Calculated properties

- tetragonal Sn2Ni3Ag3 (#99): SevenNet-0 (machine-learned potential) unit cell volume 130.6 Å³, number of formula units Z 1